DFT results

crystal	space group	system	theory	remark	result
monoclinic MnCd₂In₄Sn₂	C2/m, no. 12	-	DFT-r2SCAN	-	density 7.07 g/cm³; cohesive energy 2.32 eV/atom
tetragonal CoNi₂Al₃	P4/mmm, no. 123	-	PBEsol+DMFT	-	computed band gap 0.0 eV
tetragonal ZrVAs	I4/mmm, no. 139	-	r2SCAN + SOC	-	magnetic anisotropy constant 0.25 MJ/m³; magnetic anisotropy energy 0.078 meV per magnetic atom
trigonal BaTa₂O₆	P3̄1m, no. 162	substitutional N impurity at the O site, in the growth that favours it most	r2SCAN with HSE06 band edges	further charges may be stable	formation energy with Fermi level at valence band top (charge +1) 0.92 eV; formation energy with Fermi level at valence band top (charge 0) 2.70 eV; formation energy with Fermi level at valence band top (charge -1) 4.47 eV
BaCrS3	Pnma	-	DFT-r2SCAN	-	resistivity times mean free path along worst axis 275 ×10⁻¹⁶ Ω m²
Hf2Nb3C5	C2/m	Mo substituting for Nb (site 1 of 2), 1 in 9	DFT-HSE06	-	substitution energy 1.5 eV
orthorhombic CaAu₂Sb	Pmmm, no. 47	-	DFT-r2SCAN	-	quadrupole coupling size (Sb) 223 MHz; highest NQR line (Sb) 62.8 MHz
ZrSe2S	P21/m	at 300 K	r2SCAN+rVV10	-	frequency below which heat is carried (50%) 60 cm-1; frequency below which heat is carried (90%) 116 cm-1
tetragonal K₂Sc₂Bi₂Se	I4/mmm, no. 139	-	r2SCAN+rVV10	-	plasma frequency 1.57 eV; rms Fermi velocity 4.18 ×10⁵ m/s; resistivity times mean free path 86.7 ×10⁻¹⁶ Ω m²; lowest plasma frequency 1.38 eV; highest plasma frequency 1.65 eV; resistivity times mean free path along best axis 80.7 ×10⁻¹⁶ Ω m²
PbGa2I6	R3	-	r2SCAN+rVV10	-	hole mass (in the ab plane) 2.2 m_e; hole mass (along c) 0.72 m_e
rhombohedral In₂(CN₂)₃	R3̄c, no. 167	substitutional Mg impurity at the In site	DD-RSH-CAM	further charges may be stable	transition level above valence band (0/-1) 1.18 eV; transition level below conduction band (0/-1) 3.51 eV
CrB-type NiB(010)/tetragonal GeO₂(100), lattice match 2	-	-	r2SCAN+rVV10	-	shortest distance across 2.06 Å; interface dipole -0.476 eV
orthorhombic La₄FeSn	Immm, no. 71	tin-119 Mössbauer spectra	DFT-r2SCAN	-	isomer shift against CaSnO3 or SnO2 (Sn) 1.81 mm/s; quadrupole splitting (Sn) 0.45 mm/s; field gradient Vzz (Sn) -5.12 ×10²¹ V/m²; field gradient's asymmetry (Sn) 0.55
orthorhombic Hf₂Fe₂Al	Immm, no. 71	-	DFT-r2SCAN	-	states at the Fermi level per eV per atom of its element (Hf 5d) 0.54; states at the Fermi level per eV per atom of its element (Fe 3d) 0.47; states at the Fermi level per eV per atom of its element (Al 3p) 0.31
DyAgSi	P-62m	-	DFT-r2SCAN	-	resistivity times mean free path 91.6 10⁻¹⁶ Ω m²; resistivity times mean free path, along the best axis 60.8 10⁻¹⁶ Ω m²; resistivity times mean free path, along the worst axis 122.7 10⁻¹⁶ Ω m²; spin polarisation of the current, negative for the minority spin 0.00 %
Zr5BBi3	P63/mcm	-	DFT-r2SCAN	-	field gradient Vzz (B) 0.51 ×10²¹ V/m²; field gradient's asymmetry (B) 0.00; quadrupole coupling size (B) 0.504 MHz; highest NQR line (B) 0.252 MHz; field gradient Vzz (Bi) -31.0 ×10²¹ V/m²; field gradient's asymmetry (Bi) 0.64